DFT results

crystal, space group, theory, result
HfZrSe4, P-4m2, WC, unit-cell volume 140.5 Å³; number of formula units Z 1
TiPtTe4, P2/m, PBE+D3(BJ), unit-cell volume (6 atoms) 152.7 Å³
HgAuCsTe2, Cmme, rev-vdW-DF2, unit-cell volume 757.4 Å³; number of formula units Z 4
CdBeO2, Pmn21, M06-SX, unit-cell volume 81.26 Å³; number of formula units Z 2
pyrochlore Pd2Gd2O7, -, r2SCAN, unit-cell volume 1072 Å³; number of formula units Z 8
In2Al2PAs3, Cmmm, r2SCAN, unit-cell volume 324.3 Å³; number of formula units Z 2
Sn4La, Imma, r2SCAN, unit-cell volume 562.0 Å³; number of atoms in the cell 20; volume per atom 28.10 Å³
GaIr2Sc, I4/mmm, PBE, unit-cell volume 245.6 Å³; number of formula units Z 4
Yb2H2BrCl, P4mm, HSE06, unit-cell volume (Z = 1) 115.5 Å³
SnGa2CdO6, P-3m1, SevenNet-l3i5+D3(BJ) (machine-learned potential), unit-cell volume 123.8 Å³; number of atoms in the cell 10
SrPdO3, P63mc, PBEsol, unit-cell volume (10 atoms) 137.2 Å³
CaCu5-type Co5La, -, PBE, unit-cell volume (6 atoms) 87.28 Å³